- Y4SeSTe4 (Imm2): optB86b-vdW unit cell volume (20 atoms) 686.2 Å³
- TiP (I4₁md): DFT (PBEsol) unit cell volume 120.5 Å³, number of atoms in the cell 8, volume per atom 15.07 Å³
- CuAl₂ (C2/m): DFT (PBEsol) unit cell volume 171.6 Å³, number of atoms in the cell 12
- Pd₂HfMg (Fm3̄m): r2SCAN+rVV10 unit cell volume (16 atoms) 268.7 Å³
- Ga₃PAs₂ (P3m1): GFN1-xTB (tight binding) unit cell volume 281.7 Å³, number of atoms in the cell 12
- Pd₃Rb₂Se₄ (Fddd): PET-OMAD-S (machine-learned potential) unit cell volume 1902 Å³, number of formula units Z 8
- CsK3Sn4 (Cmcm): r2SCAN meta-GGA unit cell volume (32 atoms) 1705 Å³, volume per atom 53.28 Å³
- ZnMgNaBO₃Br₂ (R3): r2SCAN meta-GGA unit cell volume (hexagonal axes, Z = 3) 572.4 Å³
- Ge7C (C2/m): PET-OMAD-S (machine-learned potential) unit cell volume (Z = 4) 630.4 Å³
- NiCu2Sn4 (C2/m): MACE-MPA-0 (machine-learned potential) unit cell volume 273.1 Å³, number of formula units Z 2, volume per atom 19.51 Å³
- Zn₈Ag₃Ba₃ (Immm): r2SCAN meta-GGA unit cell volume (Z = 2) 661.6 Å³, volume per atom 23.63 Å³
- Au₅Lu₂Y (Amm2): PET-OMAD-S (machine-learned potential) unit cell volume 333.7 Å³, number of atoms in the cell 16, volume per atom 20.86 Å³